DFT results

Task: estimate the HSE06 result for HfFe4Co [F-43m].
Answer: volume 14 Å³ per atom

Q: What does r²SCAN+rVV10 give for CuUBr6 [C2]?
A: The volume is 31 Å³ per atom.

Task: estimate the optB88-vdW result for Li3SbS4 [P-43m].
Answer: volume 22 Å³ per atom

Task: estimate the r²SCAN result for V3Ru [Cmcm].
Answer: volume 13 Å³ per atom

Q: What does r²SCAN give for Au2InSb [P21/m] (P21/m order with 40% unlike pairs)?
A: The volume is 22 Å³ per atom.

Task: estimate the r²SCAN result for Sr2Mg4InSn3 [P-4m2].
Answer: volume 28 Å³ per atom

Q: What does MACE-MPA-0+D3(BJ) (machine-learned potential) give for ScAuO2 [R-3m] (+2% biaxial strain in the (0001) plane)?
A: The volume is 14 Å³ per atom.

Task: estimate the rVV10 result for RhPt [P4/mmm].
Answer: volume 15 Å³ per atom